Simulation summary

Q: What does DFT (r2SCAN) give for NZP-type SrZr$_{4}$(PO$_{4}$)$_{6}$ (300 K)?
A: The median group velocity of heat-carrying phonons is 2.0 km s⁻¹.